DFT results

Compound, Space group, Case, Theory, Result
SbPoCl, "P6_3mc, hexagonal", calculated at 300 K, r2SCAN+rVV10, median v_g of heat-carrying phonons along the direction of lowest κ 0.89 km s⁻¹; median relaxation time of heat-carrying phonons along the lowest-κ direction 11 ps
Ba2MnHfSe5, "Cmc2_1, orthorhombic", calculated at 300 K, r2SCAN+rVV10, median v_g of heat-carrying phonons along the direction of lowest κ 1.2 km s⁻¹; median relaxation time of heat-carrying phonons along the lowest-κ direction 21 ps
SnSeS, C2/m, at 600 K, r2SCAN+rVV10, median group velocity v_g of the heat carriers in the direction of maximum thermal conductivity 2.3 km s⁻¹; median phonon scattering time for heat-carrying modes in the direction of best heat conduction 8.2 ps
KCr(SO4)2, "P-3, trigonal", calculated at 300 K, r2SCAN+U, median group velocity v_g of the heat carriers in the direction of maximum thermal conductivity 2.6 km s⁻¹; median phonon scattering time for heat-carrying modes in the direction of best heat conduction 2.6 ps